r²SCAN with HSE06 band edges gives Si on B's site in CoBO3 [R-3c] a transition level above valence band (+1/0) of 1.54 eV and a transition level below conduction band (+1/0) of 1.72 eV.
DFT-r2SCAN predicts that a complex of a N-on-O substitution and a N-on-O substitution (NO–NO) in zircon (ZrSiO₄) has a transition level above valence band (+1/0) of 1.73 eV and a transition level above valence band (0/-2) of 2.46 eV.
DD-RSH-CAM gives a Si-on-B substitution (SiB) in Cu₂AlBSe₄ [I4̄] a transition level above valence band (+1/-1) of 2.19 eV and a transition level below conduction band (+1/-1) of 0.90 eV.
r²SCAN with HSE06 band edges predicts that a N-on-O substitution (NO) in Mg₆TiO₈ [Fm3̄m] (site 24e at 0.23 0 0) has a transition level above valence band (+2/+1) of 0.54 eV, a transition level below conduction band (+2/+1) of 4.93 eV, a transition level above valence band (+1/0) of 1.27 eV, a transition level below conduction band (+1/0) of 4.20 eV, a transition level above valence band (0/-1) of 2.29 eV and a transition level below conduction band (0/-1) of 3.18 eV.
r²SCAN with HSE06 band edges gives a La-on-Ca substitution (LaCa) in CaGe₂O₅ [Pbam] a transition level above valence band (+1/0) of 4.83 eV and a transition level below conduction band (+1/0) of 0.04 eV.
DFT-HSE06 predicts that an O vacancy (VO) in Ca₄NiO₆ [R3̄c] (remark: further charges may be stable) has a transition level above valence band (+2/+1) of 0.41 eV and a transition level below conduction band (+2/+1) of 2.63 eV.
DD-RSH-CAM gives the Cu self-interstitial (Cuᵢ) in CuNbO₃ [P2₁/c] a transition level above valence band (+2/+1) of 2.03 eV, a transition level below conduction band (+2/+1) of 0.34 eV, a transition level above valence band (+1/0) of 2.37 eV and a transition level below conduction band (+1/0) of 0.00 eV.
DD-RSH-CAM predicts that H in an interstitial position (Hᵢ) in kotoite (trimagnesium diborate) has a transition level above valence band (+1/-1) of 6.34 eV and a transition level below conduction band (+1/-1) of 3.36 eV.
r²SCAN with HSE06 band edges gives an As vacancy (VAs) in Mg₂AsN₃ [Cmc2₁] (remark: further charges may be stable) a transition level above valence band (+3/+1) of 0.75 eV, a transition level below conduction band (+3/+1) of 3.36 eV, a transition level above valence band (+1/-1) of 2.20 eV, a transition level below conduction band (+1/-1) of 1.90 eV, a transition level above valence band (-1/-2) of 3.68 eV and a transition level below conduction band (-1/-2) of 0.42 eV.
r²SCAN with HSE06 band edges predicts that a Eu-on-Ba substitution (EuBa) in tetragonal barium metatitanate [P4mm] (remark: By its imaginary polar vibration the perfect crystal would distort at 0 K, and these numbers are for the undistorted form) has a transition level above valence band (+1/0) of 2.10 eV, a transition level below conduction band (+1/0) of 1.21 eV, a transition level above valence band (0/-1) of 3.22 eV and a transition level below conduction band (0/-1) of 0.09 eV.
DFT-HSE06 predicts that the Er self-interstitial (Erᵢ) in KErO₂ [R3̄m] (remark: further charges may be stable; 4f levels left out) has a transition level above valence band (+3/+2) of 4.31 eV, a transition level below conduction band (+3/+2) of 1.33 eV, a transition level above valence band (+2/+1) of 4.76 eV and a transition level below conduction band (+2/+1) of 0.88 eV.
DFT-HSE06 predicts that Al on Zr's site in Hf3ZrS8 [R-3m] has a transition level above valence band (+1/-1) of 0.33 eV and a transition level below conduction band (+1/-1) of 1.37 eV.